Ba<sub>3</sub>In<sub>8</sub>Sn<sub>3</sub> [Immm, #71]
functional: DFT-r2SCAN
E<sub>hull</sub>: 55 meV/atom
energy of cohesion: 2.97 eV atom⁻¹
DOS(E<sub>F</sub>): 0.36 per eV per atom
bare linear specific-heat coefficient γ<sub>b</sub>: 11.9 mJ/(mol K²)
theoretical density: 6.58 g cm⁻³
E<sub>form</sub> (SOC): -0.463 eV atom⁻¹

InMg<sub>3</sub>Sn [P2<sub>1</sub>/m, #11]
functional: DFT-r2SCAN
E<sub>hull</sub>: 149 meV/atom
energy of cohesion: 2.22 eV atom⁻¹
DOS(E<sub>F</sub>): 0.37 per eV per atom
bare linear specific-heat coefficient γ<sub>b</sub>: 4.40 mJ/(mol K²)
theoretical density: 4.35 g cm⁻³
E<sub>form</sub> (SOC): -0.062 eV atom⁻¹

Bi<sub>4</sub>CaPd<sub>6</sub> [P-6m2, #187]
functional: DFT-r2SCAN
E<sub>hull</sub>: 84 meV/atom
energy of cohesion: 3.59 eV atom⁻¹
DOS(E<sub>F</sub>): 0.43 per eV per atom
bare linear specific-heat coefficient γ<sub>b</sub>: 11.2 mJ/(mol K²)
theoretical density: 10.71 g cm⁻³
E<sub>form</sub> (SOC): -0.285 eV atom⁻¹

Ti4Ru3Pt [Pmmm]
functional: DFT-r2SCAN
E<sub>hull</sub>: 67 meV/atom
energy of cohesion: 6.23 eV atom⁻¹
DOS(E<sub>F</sub>): 0.81 per eV per atom
bare linear specific-heat coefficient γ<sub>b</sub>: 15.28 mJ/(mol K²)
theoretical density: 9.74 g cm⁻³
E<sub>form</sub> (SOC): -0.812 eV atom⁻¹

Mg<sub>2</sub>NbPt<sub>3</sub> [P4/mmm, #123]
functional: DFT-r2SCAN
E<sub>hull</sub>: 18 meV/atom
energy of cohesion: 5.31 eV atom⁻¹
DOS(E<sub>F</sub>): 0.40 per eV per atom
bare linear specific-heat coefficient γ<sub>b</sub>: 5.64 mJ/(mol K²)
theoretical density: 12.81 g cm⁻³
E<sub>form</sub> (SOC): -0.800 eV atom⁻¹

Ge<sub>2</sub>PPd<sub>6</sub> [P-62m, #189]
functional: DFT-r2SCAN
E<sub>hull</sub>: 0.0 meV/atom
energy of cohesion: 4.49 eV atom⁻¹
DOS(E<sub>F</sub>): 0.17 per eV per atom
bare linear specific-heat coefficient γ<sub>b</sub>: 3.60 mJ/(mol K²)
theoretical density: 10.24 g cm⁻³

CrGaIrMn [F-43m, #216]
functional: DFT-r2SCAN
E<sub>hull</sub>: 0.0 meV/atom
energy of cohesion: 4.59 eV atom⁻¹
DOS(E<sub>F</sub>): 0.40 per eV per atom
bare linear specific-heat coefficient γ<sub>b</sub>: 3.76 mJ/(mol K²)
theoretical density: 11.1 g cm⁻³
E<sub>form</sub> (SOC): -0.415 eV atom⁻¹

LaYCuAg [F-43m]
functional: DFT-r2SCAN
E<sub>hull</sub>: 67 meV/atom
energy of cohesion: 3.89 eV atom⁻¹
DOS(E<sub>F</sub>): 0.65 per eV per atom
bare linear specific-heat coefficient γ<sub>b</sub>: 6.12 mJ/(mol K²)
theoretical density: 6.80 g cm⁻³

Au<sub>2</sub>P<sub>2</sub>S<sub>6</sub> [C2/m, #12]
functional: r2SCAN+rVV10
E<sub>hull</sub>: 38 meV/atom
energy of cohesion: 3.45 eV atom⁻¹
DOS(E<sub>F</sub>): 0.13 per eV per atom
bare linear specific-heat coefficient γ<sub>b</sub>: 3.0 mJ/(mol K²)
theoretical density: 4.97 g cm⁻³
E<sub>form</sub> (SOC): -0.134 eV atom⁻¹

B<sub>2</sub>NiRh<sub>2</sub> [C2/c, #15]
functional: DFT-r2SCAN
E<sub>hull</sub>: 58 meV/atom
energy of cohesion: 5.90 eV atom⁻¹
DOS(E<sub>F</sub>): 0.54 per eV per atom
bare linear specific-heat coefficient γ<sub>b</sub>: 6.30 mJ/(mol K²)
theoretical density: 9.52 g cm⁻³

CuInY<sub>2</sub> [P4/mmm, #123]
functional: DFT-r2SCAN
E<sub>hull</sub>: 46 meV/atom
energy of cohesion: 4.06 eV atom⁻¹
DOS(E<sub>F</sub>): 0.60 per eV per atom
bare linear specific-heat coefficient γ<sub>b</sub>: 5.72 mJ/(mol K²)
theoretical density: 6.24 g cm⁻³

Pd3Te [Fm-3m]
functional: DFT-r2SCAN
E<sub>hull</sub>: 60 meV/atom
energy of cohesion: 3.86 eV atom⁻¹
DOS(E<sub>F</sub>): 0.42 per eV per atom
bare linear specific-heat coefficient γ<sub>b</sub>: 3.92 mJ/(mol K²)
theoretical density: 11.03 g cm⁻³
E<sub>form</sub> (SOC): -0.202 eV atom⁻¹